W₃Te₅S (Cm) by rev-vdW-DF2 => volume of the unit cell (18 atoms) 441.4 Å³
Ag₂CdSnSe₃Te (Amm2) by GGA-PBEsol => volume of the unit cell 917.7 Å³, number of formula units Z 4
Ce₂BeS₄ (P2₁/m) by r²SCAN => volume of the unit cell 301.8 Å³, number of formula units Z 2
BaIrIn₄ (Pmma) by PET-OMat-S (machine-learned potential) => volume of the unit cell 314.2 Å³, number of atoms in the cell 12